With r²SCAN, we obtain for rock-salt ScP in Fm-3m a Tc using a Morel–Anderson pseudopotential μ* of 0.10 of 0.00 K and a Tc using a Morel–Anderson pseudopotential μ* of 0.16 of 0.00 K. With r²SCAN, we obtain for tetragonal NbTiC2 in P4/mmm a Tc using a Morel–Anderson pseudopotential μ* of 0.10 of 7.4 K and a Tc using a Morel–Anderson pseudopotential μ* of 0.16 of 2.9 K. With r²SCAN, we obtain for orthorhombic Ni2BaSi in Pmmn a Tc using a Morel–Anderson pseudopotential μ* of 0.10 of 0.00 K and a Tc using a Morel–Anderson pseudopotential μ* of 0.16 of 0.00 K.